Calculated properties

Crystal, Space group, Theory, Remark, Result
Sc2Au2Zn3, C2/m, PBEsol, -, unit cell volume (14 atoms) 240.4 Å³
Y5Pb2O12, C2/m, PBEsol, -, unit cell volume (Z = 2) 532.5 Å³
Au2Cu4MgZn, C222, r2SCAN, -, unit cell volume 223.0 Å³; number of formula units Z 2; volume per atom 13.94 Å³
In4NI, P3m1, rev-vdW-DF2, -, unit cell volume (Z = 2) 295.6 Å³; volume per atom 24.63 Å³
Ag6SbF12, R-3, r²SCAN+rVV10, -, "unit cell volume (hexagonal axes, Z = 3) 877.8 Å³; volume per atom 15.40 Å³"
IrCuAl2, P4/mmm, optB88-vdW, -, unit cell volume (Z = 1) 54.12 Å³
TiRuIr2O8, Pmmm, PBE, -, unit cell volume (Z = 1) 129.6 Å³
TaNbO5, Pmc2_1, MACE-MPA-0 (machine-learned potential), doubtful: it relaxed to a cell whose proportions differ from the given one's by over 8%, unit cell volume (14 atoms) 246.0 Å³; volume per atom 17.57 Å³